DFT results

AsO$_{2}$ (space group #62), holes by r²SCAN+SOC -> thermopower S with 1e+18 carriers/cm³ at 300 K 737 uV/K, thermopower S with 1e+19 carriers/cm³ at 300 K 539 uV/K, thermopower S with 1e+20 carriers/cm³ at 300 K 341 uV/K, thermopower S with 1e+21 carriers/cm³ at 300 K 146 uV/K
Ba$_{5}$B$_{4}$O$_{10}$F$_{2}$ (space group #15), electrons as charge carriers by r²SCAN+SOC -> thermopower S with 1e+18 carriers/cm³ at 300 K -520 uV/K, thermopower S with 1e+19 carriers/cm³ at 300 K -328 uV/K, thermopower S with 1e+20 carriers/cm³ at 300 K -169 uV/K, thermopower S with 1e+21 carriers/cm³ at 300 K -32 uV/K
ZrTi2O6 (space group Cm), electrons by HSE06+SOC -> thermopower S with 1e+18 carriers/cm³ at 300 K -636 uV/K, thermopower S with 1e+19 carriers/cm³ at 300 K -438 uV/K, thermopower S with 1e+20 carriers/cm³ at 300 K -245 uV/K, thermopower S with 1e+21 carriers/cm³ at 300 K -86 uV/K
La2Hf2O5S2 (space group I4/mmm), holes by HSE06+SOC -> thermopower S with 1e+18 carriers/cm³ at 300 K 495 uV/K, thermopower S with 1e+19 carriers/cm³ at 300 K 299 uV/K, thermopower S with 1e+20 carriers/cm³ at 300 K 125 uV/K, thermopower S with 1e+21 carriers/cm³ at 300 K 34 uV/K
Sr2(CN2)Cl2 (space group C2/m), electrons by r²SCAN+SOC -> thermopower S with 1e+18 carriers/cm³ at 300 K -404 uV/K, thermopower S with 1e+19 carriers/cm³ at 300 K -214 uV/K, thermopower S with 1e+20 carriers/cm³ at 300 K -69 uV/K, thermopower S with 1e+21 carriers/cm³ at 300 K -63 uV/K
Rb2(OH)Br (space group P21/m), electrons by HSE06+SOC -> thermopower S with 1e+18 carriers/cm³ at 300 K -374 uV/K, thermopower S with 1e+19 carriers/cm³ at 300 K -187 uV/K, thermopower S with 1e+20 carriers/cm³ at 300 K -56 uV/K
Y3MgAlS7 (space group P63), electrons by HSE06+SOC -> thermopower S with 1e+18 carriers/cm³ at 300 K -651 uV/K, thermopower S with 1e+19 carriers/cm³ at 300 K -454 uV/K, thermopower S with 1e+20 carriers/cm³ at 300 K -261 uV/K, thermopower S with 1e+21 carriers/cm³ at 300 K -86 uV/K
Y$_{2}$Si$_{3}$O$_{3}$N$_{4}$ (space group #113), electrons as charge carriers by HSE06+SOC -> thermopower S with 1e+18 carriers/cm³ at 300 K -437 uV/K, thermopower S with 1e+19 carriers/cm³ at 300 K -244 uV/K, thermopower S with 1e+20 carriers/cm³ at 300 K -87 uV/K, thermopower S with 1e+21 carriers/cm³ at 300 K -21 uV/K
Cu2InGaO4 (space group P-3m1), holes by r²SCAN+SOC (remark: The undoped crystal's own electrons and holes change the coefficient by 10 μV/K or more up to 10¹⁸ per cm³ at 600 K and up to 10¹⁹ at 900 K, and the second set's often at heavier doping and lower temperature too. Those values, of which some even have their sign reversed, hang on the gap, and on giving electrons and holes the same relaxation time. r2SCAN usually makes a gap too narrow. HSE06 gives these bands a gap of 1.86 eV) -> thermopower S with 1e+18 carriers/cm³ at 300 K 831 uV/K, thermopower S with 1e+19 carriers/cm³ at 300 K 633 uV/K, thermopower S with 1e+20 carriers/cm³ at 300 K 434 uV/K, thermopower S with 1e+21 carriers/cm³ at 300 K 234 uV/K
Li$_{2}$O$_{2}$ (space group #62), electrons as charge carriers by HSE06+SOC -> thermopower S with 1e+18 carriers/cm³ at 300 K -728 uV/K, thermopower S with 1e+19 carriers/cm³ at 300 K -529 uV/K, thermopower S with 1e+20 carriers/cm³ at 300 K -331 uV/K, thermopower S with 1e+21 carriers/cm³ at 300 K -139 uV/K
Sr3P4O13 (space group P-1), holes by r²SCAN+SOC (remark: The holes are so heavy that they may hop rather than move in bands, which the calculation assumes) -> thermopower S with 1e+18 carriers/cm³ at 300 K 716 uV/K, thermopower S with 1e+19 carriers/cm³ at 300 K 517 uV/K, thermopower S with 1e+20 carriers/cm³ at 300 K 317 uV/K
KBe$_{2}$(BO$_{3}$)F$_{2}$ (space group #155), electrons as charge carriers by HSE06+SOC -> thermopower S with 1e+18 carriers/cm³ at 300 K -424 uV/K, thermopower S with 1e+19 carriers/cm³ at 300 K -232 uV/K, thermopower S with 1e+20 carriers/cm³ at 300 K -79 uV/K
SrCaLaSbO$_{6}$ (space group #7), holes by HSE06+SOC (remark: The holes are so heavy that they may hop rather than move in bands, which the calculation assumes) -> thermopower S with 1e+18 carriers/cm³ at 300 K 751 uV/K, thermopower S with 1e+19 carriers/cm³ at 300 K 552 uV/K, thermopower S with 1e+20 carriers/cm³ at 300 K 355 uV/K, thermopower S with 1e+21 carriers/cm³ at 300 K 165 uV/K
CsNaTe (space group P4/nmm), holes by r²SCAN+SOC -> thermopower S with 1e+18 carriers/cm³ at 300 K 495 uV/K, thermopower S with 1e+19 carriers/cm³ at 300 K 299 uV/K, thermopower S with 1e+20 carriers/cm³ at 300 K 122 uV/K, thermopower S with 1e+21 carriers/cm³ at 300 K 45 uV/K
Ba$_{2}$Sr(BO$_{3}$)$_{2}$ (space group #12), electrons as charge carriers by r²SCAN+SOC -> thermopower S with 1e+18 carriers/cm³ at 300 K -445 uV/K, thermopower S with 1e+19 carriers/cm³ at 300 K -252 uV/K, thermopower S with 1e+20 carriers/cm³ at 300 K -92 uV/K, thermopower S with 1e+21 carriers/cm³ at 300 K -23 uV/K
Tl$_{2}$PbZrSe$_{4}$ (space group #15), holes by HSE06+SOC -> thermopower S with 1e+18 carriers/cm³ at 300 K 344 uV/K, thermopower S with 1e+19 carriers/cm³ at 300 K 160 uV/K, thermopower S with 1e+20 carriers/cm³ at 300 K 44 uV/K